tetragonal CePu4Co3 (space group P4/mbm)
functional: r²SCAN
electronic density of states N(EF) with SO coupling: 1.22 per eV per atom

monoclinic Mn5Ir (space group C2/m)
functional: r²SCAN
electronic density of states N(EF) with SO coupling: 0.60 per eV per atom
atomisation energy per atom including spin-orbit effects: 3.98 eV/atom

hexagonal CoNi6Sn (space group P-6m2)
functional: r²SCAN
electronic density of states N(EF) with SO coupling: 1.07 per eV per atom

monoclinic La2IrAuGa (space group P21/m)
functional: r²SCAN
electronic density of states N(EF) with SO coupling: 0.76 per eV per atom